DFT results

compound; space group; system; theory; remark; result
monoclinic BeP; No. 12; -; r2SCAN shifted to the HSE06 gap; -; "theoretical offset of the absorption onset above the band gap 1.54 eV; photon energy hν at the 10 per micron onset of direct absorption 2.59 eV; optical absorption coefficient for vertical transitions at a wavelength of 589 nm 0.00 per μm; ideal PCE at 0.5 μm absorber thickness (direct transitions only) 3.5 %"
tetragonal Rb2SeCl4IBr; No. 107; +2.4% biaxial strain in the (110) plane; PBEsol; -; "strain energy 2.090 meV atom⁻¹; avg. in-plane stress (+ = tension) 0.419 GPa"
hexagonal Y2ScMg6; No. 191; -; r²SCAN; -; "4d-projected local density of states at the Fermi level per eV per yttrium atom 1.29; 3d-projected local density of states at the Fermi level per eV per scandium atom 1.89"
Au3In; Pmmn; at 6 GPa; r²SCAN; -; "mass per unit volume 16.60 g/cm^3; ΔV/V -4.134 %"
rhombohedral Ce2Rh; No. 166; -; PBEsol; -; V/N 22.6 A^3/atom
RuPSe; P21/c; -; PET-OMat-S (machine-learned potential); -; minimum optical phonon frequency ω_min at the Γ point (imaginary modes negative) 126.8 cm⁻¹
cubic CdPo; No. 216; -; r2SCAN+rVV10; -; total DOS at the Fermi energy calculated with SOC 0.00 per eV per atom
CaMg3; P63/mmc; (10-11) surface, 15.7 Å film; HISS; doubtful: it includes the strain energy of another functional's geometry; surface formation energy 0.66 J/m2
HfCrCo; Amm2; -; r²SCAN; -; theoretical band gap E_g 0.00 eV
orthorhombic NbFeNiRh; No. 47; -; r2SCAN with spin–orbit coupling; -; "μ_orb of Nb (spins ∥ a) -0.008 μ_B; μ_orb of Ni (spins ∥ a) 0.002 μ_B; Nb orbital moment for magnetization along the c axis -0.014 μ_B; Fe orbital moment for magnetization along the c axis 0.050 μ_B"
TaNbAsP; Pmm2; -; r²SCAN; -; V/N 16.7 A^3/atom
Hf2Co2In; Immm; -; r²SCAN; metallic, and in good metals electrons carry most of the heat; "bulk/shear modulus ratio 2.82; compressional wave velocity 4.23 km s⁻¹; shear wave velocity 2.08 km s⁻¹; average sound velocity 2.33 km s⁻¹; θ_D 271 K; amorphous limit of the lattice thermal conductivity 0.71 W m⁻¹ K⁻¹"
In0.875Al0.125Sb/Cd0.625Mg0.375Se0.125Te0.875, (110) orientation, at the in-plane lattice constant of InSb; -; -; HSE06 with spin–orbit coupling; -; "valence band discontinuity ΔE_v (positive if higher in In0.875Al0.125Sb) 0.932 eV; theoretical E_g(In0.875Al0.125Sb) 0.216 eV; theoretical E_g(Cd0.625Mg0.375Se0.125Te0.875) 1.647 eV"
Y2NiIr3Ga4; P-4m2; -; r²SCAN; -; "electric field gradient V_zz at Y 4.27 ×10²¹ V/m²; EFG asymmetry parameter η at the Y site 0.32; electric field gradient V_zz at Ni 0.75 ×10²¹ V/m²; EFG asymmetry parameter η at the Ni site 0.00; Ni quadrupolar coupling constant C_Q (absolute value) 2.96 MHz; maximum nickel nuclear quadrupole resonance (NQR) frequency 1.48 MHz"
tetragonal BaCu2BP; No. 107; -; PBEsol; -; resistivity ρ at 300 K 38.6 uOhm cm
hexagonal HfRuSn; No. 189; -; r²SCAN; -; "real part of the dielectric constant at a wavelength of 633 nm 20; dielectric loss factor ε″ at 633 nm wavelength 18"
orthorhombic La4Ni3Rh; No. 25; carbon in an interstitial position (C_i); r²SCAN; -; "C binding energy (one added atom) -0.51 eV; V(host + one C atom) − V(host) 5.5 Å³; change in the cell's net magnetic moment due to a single carbon interstitial 0.00 μ_B"
Al2Si2O5(OH)4; P1; -; r²SCAN; signs depend on the cell's orientation; "SHG coefficient d33 0.89 pm/V; SHG coefficient d22 -0.12 pm/V; SHG coefficient d12 0.12 pm/V; SHG coefficient d16 -0.04 pm/V; SHG coefficient d14 0.04 pm/V; SHG coefficient d32 -0.03 pm/V"
cubic ZrNiRhAl; No. 216; -; r²SCAN; -; "small-sphere absorption in water over the 400–700 nm range 11 μm²/μm³; small-sphere absorption in water over the 700–1350 nm range 7.3 μm²/μm³"
tetragonal Fe5Pt4; No. 139; -; r²SCAN; -; "ρ × λ (worst axis) 14.6 ×10⁻¹⁶ Ω m²; spin polarisation of the current 70 %"
hexagonal ZrPo; No. 194; -; r²SCAN; -; "number of electrons in occupied 4d states per Zr atom 3.3; Zr 4d-band center vs. E_F (occupied states) -2.29 eV; number of electrons in occupied 6p states per Po atom 4.2; Po 6p-band center vs. E_F (occupied states) -4.32 eV"
monoclinic Fe3O2(PO4)2; No. 14; -; r2SCAN+U; -; "root mean square displacement (RMSD) of Fe along the crystallographic a axis at 298 K 0.071 angstrom; square root of the b-axis mean-square displacement of Fe at 298 K 0.071 angstrom; r.m.s. amplitude of thermal vibration of Fe along the c-axis at T = 298 K 0.074 angstrom; root mean square displacement (RMSD) of P along the crystallographic a axis at 298 K 0.069 angstrom; square root of the b-axis mean-square displacement of P at 298 K 0.065 angstrom; r.m.s. amplitude of thermal vibration of P along the c-axis at T = 298 K 0.072 angstrom"
2H-AgInO2 (10-10); No. 194; -; r²SCAN; -; surface formation energy 0.83 J/m2
orthorhombic Ti3B4; No. 71; -; r²SCAN; -; "small-sphere absorption in water over the 400–700 nm range 12 μm²/μm³; small-sphere absorption in water over the 700–1350 nm range 6.3 μm²/μm³"